Calculations on H30Si14C6O25 in P321 with r2SCAN+rVV10 yield a crystal density of 1.59 g/cm³, an energy relative to the most stable decomposition products of 22 meV/atom and an E_coh of 5.01 eV/atom.